crystal  symmetry  theory  result  lab value
TaNi  P4/mmm  DFT (PBEsol)  elastic stiffness constant C13 181.2 GPa; elastic stiffness constant C33 316.0 GPa; elastic stiffness constant C44 113.0 GPa; VRH Poisson's ratio 0.380; longitudinal wave velocity of the polycrystalline aggregate 4.591 km s⁻¹; isotropic aggregate V_S 2.017 km s⁻¹  -
FrRbAg2Te2  P-3m1  DFT (PBEsol)  elastic stiffness constant C13 11.13 GPa; elastic stiffness constant C33 30.17 GPa; elastic stiffness constant C44 11.77 GPa; VRH Poisson's ratio 0.264; longitudinal wave velocity of the polycrystalline aggregate 2.772 km s⁻¹; isotropic aggregate V_S 1.569 km s⁻¹  -
RbCoO2  P63/mmc  LDA+U  elastic stiffness constant C13 76.93 GPa; elastic stiffness constant C33 275.7 GPa; elastic stiffness constant C44 67.98 GPa; VRH Poisson's ratio 0.254; longitudinal wave velocity of the polycrystalline aggregate 6.614 km s⁻¹; isotropic aggregate V_S 3.797 km s⁻¹  -
Ni3Sb  I4/mmm  r2SCAN meta-GGA  elastic stiffness constant C13 167.0 GPa; elastic stiffness constant C33 231.7 GPa; elastic stiffness constant C44 73.86 GPa; VRH Poisson's ratio 0.362; longitudinal wave velocity of the polycrystalline aggregate 5.171 km s⁻¹; isotropic aggregate V_S 2.402 km s⁻¹  -
UAsSe  I4/mmm  r2SCAN meta-GGA  elastic stiffness constant C13 49.11 GPa; elastic stiffness constant C33 135.1 GPa; elastic stiffness constant C44 45.61 GPa; maximum site-projected spin moment 2.384 μB; VRH Poisson's ratio 0.246; longitudinal wave velocity of the polycrystalline aggregate 4.027 km s⁻¹  UAsSe (ZrSiS type, P4/nmm): ordered moment 1.5 μB (for U)
Fe4PtPd2Ni3  P4mm  r2SCAN meta-GGA  elastic stiffness constant C13 170.1 GPa; elastic stiffness constant C33 254.3 GPa; elastic stiffness constant C44 93.66 GPa; maximum site-projected spin moment 3.200 μB; VRH Poisson's ratio 0.341; longitudinal wave velocity of the polycrystalline aggregate 5.182 km s⁻¹  -
BaIr2Ni  R3m  DFT (PBEsol)  elastic stiffness constant C13 18.33 GPa; elastic stiffness constant C33 143.6 GPa; elastic stiffness constant C44 10.71 GPa; VRH Poisson's ratio 0.329  -
Mn2Al2Ge  P-3m1  DFT (PBEsol)  elastic stiffness constant C13 40.00 GPa; elastic stiffness constant C33 268.9 GPa; elastic stiffness constant C44 73.89 GPa; maximum site-projected spin moment 1.758 μB; VRH Poisson's ratio 0.280; longitudinal wave velocity of the polycrystalline aggregate 6.294 km s⁻¹  -